First-principles data

DFT (PBE) predicts that orthorhombic hafnium monosilicide (HfSi) [Cmmm] has a unit cell volume (Z = 2) of 70.88 Å³ and a volume per atom of 17.72 Å³.
PBE+U gives α-cobaltous iodide [P$\bar{3}$m1] a unit cell volume of 110.3 Å³, a number of formula units Z of 1 and a volume per atom of 36.76 Å³.